DFT results

HfZrO₄ (Pc), pair made of a substitutional Ti impurity at the Hf site and a substitutional La impurity at the Zr site, an ordered alloy by hybrid DFT (HSE06) (remark: shallow levels aren't counted) -> most negative thermodynamically stable charge state -3 e